Crystal, Symmetry, Case, Theory, Remark, Result
HfTiMnFe, F4̄3m, -, r2SCAN, -, interband ε_2 at 3 eV 14; interband ε_2 at 5 eV 14
rubidium uranate, I4/mmm, (0 0 1)-oriented surface, r2SCAN+rVV10, -, surface energy γ 0.26 J m-2
UNi₂As₂, P4/nmm, -, r2SCAN, -, barycentre of the filled part of the As 4s band referenced to the Fermi energy -11.96 eV; As 4p electron count per atom (filled states) 3.6; barycentre of the filled part of the As 4p band referenced to the Fermi energy -4.43 eV
AlGa₂P₂Sb, Cm, -, AM05, doubtful, harmonic mean of the directional hole effective masses 0.187 m_e
Sr₃Zn₂Ge₄, C2/m, -, r2SCAN, "metallic, and in good metals electrons carry most of the heat", electronic part of the thermal conductivity at 300 K derived from the electrical resistivity via the W–F law 7.7 W m⁻¹ K⁻¹; Pugh ratio (K/G) 1.31; v_l 4.53 km s⁻¹; shear sound velocity 2.79 km s⁻¹; average sound speed v_avg 3.08 km s⁻¹; T_Debye 315 K; minimal lattice thermal conductivity (k_min) 0.67 W m⁻¹ K⁻¹
Sc₅ZrN₆, C2/m, -, r2SCAN, -, elastic constant C44 170 GPa; elastic constant C55 170 GPa; elastic constant C66 173 GPa; elastic constant C15 5.7 GPa; elastic constant C25 -5.1 GPa; elastic constant C35 0.6 GPa
VBO₄, I4̄, -, r2SCAN, -, ε_∞ (r2SCAN) 3.43
Na₄BiSc₃S₈, R3̄m, -, r2SCAN shifted to the HSE06 gap, -, long-wavelength index of refraction 2.44; clamped-ion dielectric permittivity ε(∞) 5.97; index of refraction at 589 nm 2.62; long-wavelength Δn 0.217; double refraction for 589 nm light 0.297; ν_d 10